Calculated properties

We ran r²SCAN on FeSn₃ in #142 and found that its unit-cell volume is 1462 Å³ and its number of formula units Z is 16.

When layered LiRhO₂ is calculated with r²SCAN, the cell volume V (hexagonal axes, Z = 3) is 112.8 Å³.

When KAgSe in #187 is calculated with r2SCAN+rVV10, the cell volume V is 80.73 Å³ and the number of formula units Z is 1.

When Rh₂Ir₃Pt₃ in #21 is calculated with r²SCAN, the volume of the unit cell (16 atoms) is 231.3 Å³.